First-principles data

fcc Fe (space group Fm-3m) by PET-OMat-S (machine-learned potential) => unit cell volume 41.29 Å³, number of atoms in the cell 4
V2CrSi (space group #40) by r²SCAN => volume of the conventional unit cell 195.2 Å³, number of formula units Z 4
HfSSe (space group #12) by rev-vdW-DF2 => unit cell volume 280.6 Å³, number of formula units Z 4
D022 NbAl3 (space group #139) by HSEsol => conventional cell volume (8 atoms) 123.6 Å³, volume per atom 15.45 Å³
Bi12RuO20 (space group #197) by HSE06 => unit-cell volume (66 atoms) 1080 Å³, volume per atom 16.36 Å³
Fe5Co3 (space group #139) by PBEsol => unit-cell volume (Z = 2) 176.4 Å³
Y3PtAg2 (space group #123) by MACE-MPA-0 (machine-learned potential) => conventional cell volume (Z = 1) 140.0 Å³
MgIn2Te4 (space group #112) by r2SCAN+rVV10 => unit cell volume 492.8 Å³, number of formula units Z 2
Ag3RuBr6Cl2 (space group #12) by r2SCAN+rVV10 => unit cell volume 619.0 Å³, number of formula units Z 2
KCoC4O4 (space group #82) by HSE06 => conventional cell volume (Z = 2) 360.8 Å³, volume per atom 18.04 Å³
Mg2CoPN4 (space group I-42m) by PBEsol => unit cell volume (Z = 2) 173.7 Å³
InGaAlP3 (space group #156) by PW91 => volume of the unit cell 138.2 Å³, number of atoms in the cell 6
Sn3Si3N8 (space group Pm) by r²SCAN => unit-cell volume 185.7 Å³, number of formula units Z 1, volume per atom 13.26 Å³
Ti2TaVGe2 (space group Immm) by PBEsol => volume of the unit cell 186.4 Å³, number of atoms in the cell 12, volume per atom 15.53 Å³
ScMo2B4 (space group #71) by r²SCAN => unit cell volume 139.8 Å³, number of atoms in the cell 14, volume per atom 9.987 Å³
Al2Ti3Si2O13 (space group #149) by r²SCAN => unit-cell volume 217.4 Å³, number of atoms in the cell 20